First-principles data

TiTa3Si2 (Fmm2) was studied in r2SCAN meta-GGA, where its energy of the cheapest swap of two unlike atoms equals 0.00 eV. Within HSE06 hybrid DFT, Rb2SrO2 (Pbcn) (elements: metals) is found to have an energy of the cheapest swap of two unlike atoms of 0.66 eV.